Computed values

BaPdTe (space group P6̄m2) was studied in r²SCAN, where its calculated bandgap including spin-orbit coupling (negative if the bands overlap) equals -0.08 eV.